Computed values

DFT-r2SCAN run on Cr23C6-type Ni₂₁Al₂B₆ finished: shear modulus G = 98.5 GPa, elastic modulus (E) = 260 GPa, Poisson's ratio σ = 0.32, D_calc = 8.08 g/cm^3, bulk modulus B = 242 GPa, elastic anisotropy (universal index) = 0.02
DFT-r2SCAN run on orthorhombic Ba₄Zn₃Ga (Pmm2, orthorhombic) finished: shear modulus G = 11 GPa, elastic modulus (E) = 28 GPa
DFT-r2SCAN run on tetragonal copper(I) antimonide (P4/nmm, tetragonal) finished: shear modulus G = 20 GPa, elastic modulus (E) = 51 GPa
r2SCAN+rVV10 run on trigonal Sc₃N₂S (P3̄m1, trigonal) finished: shear modulus G = 125 GPa, elastic modulus (E) = 301 GPa
DFT-r2SCAN run on tetragonal Ti₃Ir₂Ga (P4/mmm, tetragonal) finished: shear modulus G = 86.6 GPa, elastic modulus (E) = 222 GPa, Poisson's ratio σ = 0.28, D_calc = 10.8 g/cm^3, bulk modulus B = 169 GPa, elastic anisotropy (universal index) = 0.30
r2SCAN+U run on tetragonal CaNiCoF₆ (P4₂nm, tetragonal) finished: shear modulus G = 30.1 GPa, elastic modulus (E) = 82.2 GPa, Poisson's ratio σ = 0.36, D_calc = 3.92 g/cm^3, bulk modulus B = 99.7 GPa, elastic anisotropy (universal index) = 3.9
DFT-r2SCAN run on Nb15In (Pm-3m) finished: shear modulus G = 35.0 GPa, elastic modulus (E) = 98.1 GPa, Poisson's ratio σ = 0.40, D_calc = 8.58 g/cm^3, bulk modulus B = 168 GPa, elastic anisotropy (universal index) = 0.84
DFT-r2SCAN run on cubic Ni₂ZnAl (Fm3̄m, cubic) finished: shear modulus G = 52 GPa, elastic modulus (E) = 141 GPa
r2SCAN+rVV10 run on monoclinic Na₂H₂P₂O₇·6H₂O (C2/c, monoclinic) finished: shear modulus G = 14.7 GPa, elastic modulus (E) = 38.2 GPa, Poisson's ratio σ = 0.29, D_calc = 1.98 g/cm^3, bulk modulus B = 30.7 GPa, elastic anisotropy (universal index) = 0.40; vs observed: density = 1.85 g/cm³
DFT-r2SCAN run on orthorhombic Ca₅TaN₅ (Pbcm, orthorhombic) finished: shear modulus G = 46.6 GPa, elastic modulus (E) = 120 GPa, Poisson's ratio σ = 0.29, D_calc = 4.20 g/cm^3, bulk modulus B = 93.2 GPa, elastic anisotropy (universal index) = 0.52
r2SCAN+rVV10 run on C13H13F3O2 (P-1) finished: shear modulus G = 6.4 GPa, elastic modulus (E) = 16.4 GPa, Poisson's ratio σ = 0.28, D_calc = 1.56 g/cm^3, bulk modulus B = 12.0 GPa, elastic anisotropy (universal index) = 1.7
DFT-r2SCAN run on rhombohedral ZnScAlO₄ (R3m, rhombohedral) finished: shear modulus G = 75 GPa, elastic modulus (E) = 198 GPa
DFT-r2SCAN run on monoclinic TiVZn (P2₁/m, monoclinic) finished: shear modulus G = 64.7 GPa, elastic modulus (E) = 163 GPa, Poisson's ratio σ = 0.26, D_calc = 6.07 g/cm^3, bulk modulus B = 112 GPa, elastic anisotropy (universal index) = 0.61
DFT-r2SCAN run on Ni5Rh2Ir (I4/mmm) finished: shear modulus G = 108 GPa, elastic modulus (E) = 281 GPa, Poisson's ratio σ = 0.30, D_calc = 11.9 g/cm^3, bulk modulus B = 231 GPa, elastic anisotropy (universal index) = 0.50
DFT-r2SCAN run on cubic ordered Mg₀.₇₅Cd₀.₂₅S (P4̄3m, cubic) finished: shear modulus G = 20 GPa, elastic modulus (E) = 54 GPa
r2SCAN+rVV10 run on triclinic Sr₃Ag₈TiNb₃O₁₃ (P1̄, triclinic) finished: shear modulus G = 39 GPa, elastic modulus (E) = 105 GPa
DFT-r2SCAN run on monoclinic Ba₂SrF₈ (C2/m, monoclinic) finished: shear modulus G = 25.2 GPa, elastic modulus (E) = 65.9 GPa, Poisson's ratio σ = 0.31, D_calc = 4.96 g/cm^3, bulk modulus B = 55.5 GPa, elastic anisotropy (universal index) = 1.2
DFT-r2SCAN run on orthorhombic Fe₃Co (Imma, orthorhombic) finished: shear modulus G = 99.3 GPa, elastic modulus (E) = 255 GPa, Poisson's ratio σ = 0.28, D_calc = 8.19 g/cm^3, bulk modulus B = 195 GPa, elastic anisotropy (universal index) = 0.53
DFT-r2SCAN run on tetragonal Y₂AgGe₂ (P4/mbm, tetragonal) finished: shear modulus G = 50.3 GPa, elastic modulus (E) = 126 GPa, Poisson's ratio σ = 0.25, D_calc = 6.59 g/cm^3, bulk modulus B = 83.9 GPa, elastic anisotropy (universal index) = 0.67
DFT-r2SCAN run on BaRu2Ga2B (P4/mmm) finished: shear modulus G = 72.5 GPa, elastic modulus (E) = 172 GPa, Poisson's ratio σ = 0.18, D_calc = 7.47 g/cm^3, bulk modulus B = 76.2 GPa, elastic anisotropy (universal index) = 1.0
DFT-r2SCAN run on MnPt5 (C2/m) finished: shear modulus G = 77.1 GPa, elastic modulus (E) = 209 GPa, Poisson's ratio σ = 0.35, D_calc = 18.9 g/cm^3, bulk modulus B = 237 GPa, elastic anisotropy (universal index) = 0.38
DFT-r2SCAN run on rhombohedral Mg₃Ga₂S₆ (R3, rhombohedral) finished: shear modulus G = 20.5 GPa, elastic modulus (E) = 53.0 GPa, Poisson's ratio σ = 0.29, D_calc = 2.64 g/cm^3, bulk modulus B = 42.1 GPa, elastic anisotropy (universal index) = 0.11
r2SCAN+rVV10 run on Ca5Bi3 (P63/mcm) finished: shear modulus G = 26.5 GPa, elastic modulus (E) = 64.2 GPa, Poisson's ratio σ = 0.21, D_calc = 5.36 g/cm^3, bulk modulus B = 35.4 GPa, elastic anisotropy (universal index) = 0.40
r2SCAN+U run on orthorhombic Hf₂V₂O₉ (Cmce, orthorhombic) finished: shear modulus G = 54 GPa, elastic modulus (E) = 144 GPa
DFT-r2SCAN run on WPd2 (Immm) finished: shear modulus G = 115 GPa, elastic modulus (E) = 301 GPa, Poisson's ratio σ = 0.31, D_calc = 14.8 g/cm^3, bulk modulus B = 262 GPa, elastic anisotropy (universal index) = 0.78
r2SCAN+U run on CoAl2O4 (P3m1) finished: shear modulus G = 101 GPa, elastic modulus (E) = 262 GPa, Poisson's ratio σ = 0.29, D_calc = 4.41 g/cm^3, bulk modulus B = 210 GPa, elastic anisotropy (universal index) = 0.76; vs observed: CoAl2O4 (Fd-3m): Young's modulus = 285 GPa (ceramic, 298 K, extrapolated to zero porosity), density = 4.37 g/cm³ (293 K)
DFT-r2SCAN run on CaY5 (Cm) finished: shear modulus G = 24.7 GPa, elastic modulus (E) = 60.4 GPa, Poisson's ratio σ = 0.22, D_calc = 3.89 g/cm^3, bulk modulus B = 36.1 GPa, elastic anisotropy (universal index) = 0.07
DFT-r2SCAN run on tetragonal Sc₂CoCu (P4/mmm, tetragonal) finished: shear modulus G = 51.9 GPa, elastic modulus (E) = 132 GPa, Poisson's ratio σ = 0.27, D_calc = 5.41 g/cm^3, bulk modulus B = 97.2 GPa, elastic anisotropy (universal index) = 0.03
DFT-r2SCAN run on cubic Ti₄C₃N (Pm3̄m, cubic) finished: shear modulus G = 210 GPa, elastic modulus (E) = 503 GPa
DFT-r2SCAN run on orthorhombic Mg₆Pt (Cmcm, orthorhombic) finished: shear modulus G = 30 GPa, elastic modulus (E) = 77 GPa
r2SCAN+rVV10 run on monoclinic BaSb₂S₄ (P2₁/c, monoclinic) finished: shear modulus G = 17.6 GPa, elastic modulus (E) = 44.9 GPa, Poisson's ratio σ = 0.28, D_calc = 4.55 g/cm^3, bulk modulus B = 33.2 GPa, elastic anisotropy (universal index) = 0.18
DFT-r2SCAN run on Ag2Cr2O7 (C2/m) finished: shear modulus G = 15.9 GPa, elastic modulus (E) = 43.3 GPa, Poisson's ratio σ = 0.36, D_calc = 4.53 g/cm^3, bulk modulus B = 50.6 GPa, elastic anisotropy (universal index) = 2.2; vs observed: Ag2Cr2O7 (P-1): density = 4.77 g/cm³ (298 K)